DFT results

At the DFT-PBE level, cubic O5V2 in I213 shows a volume of the conventional unit cell (28 atoms) of 800.2 Å³ and a volume per atom of 28.58 Å³. According to MACE-MPA-0 (machine-learned potential), orthorhombic CuO3Sr2 in Immm has a volume of the conventional unit cell of 179.3 Å³ and a number of formula units Z of 2. At the DFT-r2SCAN level, hexagonal Ni2Pt3Sr in P6/mmm shows a volume of the conventional unit cell of 101.4 Å³ and a number of atoms in the cell of 6. At the DFT-HSE06 level, orthorhombic Al2As2In2PSb in Cmm2 shows a volume of the conventional unit cell of 420.7 Å³ and a number of atoms in the cell of 16. At the optB86b-vdW level, monoclinic AsBe2Ge2P3 in C2 shows a volume of the conventional unit cell of 290.6 Å³ and a number of formula units Z of 2. According to SevenNet-l3i5 (machine-learned potential), InLi3Se2 in Cmme has a volume of the conventional unit cell (Z = 4) of 731.0 Å³ and a volume per atom of 30.46 Å³. At the PET-MAD-S 1.6 (machine-learned potential) level, monoclinic ClF2Na3 in C2/c shows a volume of the conventional unit cell of 375.5 Å³ and a number of atoms in the cell of 24. According to BEEF-vdW, trigonal Mn2O6Y in P-31m has a volume of the conventional unit cell of 104.1 Å³, a number of formula units Z of 1 and a volume per atom of 11.57 Å³. At the PET-OMAD-S (machine-learned potential) level, rhombohedral SnTe in R3m shows a volume of the conventional unit cell (hexagonal axes, Z = 3) of 185.8 Å³ and a volume per atom of 30.97 Å³. According to DFT-r2SCAN, zincblende ClCu in F-43m has a volume of the conventional unit cell (8 atoms) of 153.8 Å³. According to DFT-r2SCAN, hexagonal As2HfSc2Te in P63/mmc has a volume of the conventional unit cell of 259.1 Å³ and a number of formula units Z of 2. At the r2SCAN+D3(BJ) level, V2TeSe6 in P-31m shows a volume of the conventional unit cell (9 atoms) of 203.9 Å³.